First-principles data

When rubidium germanium iodide (RbGeI₃) (space group P2₁2₁2₁, #19) is calculated with r2SCAN+rVV10, the total moment μ_tot is 0.00 μB per formula unit.

When LaNi₃Si₂ (space group Imma, #74) is calculated with r2SCAN meta-GGA, the total magnetic moment is 0.00 μB per formula unit.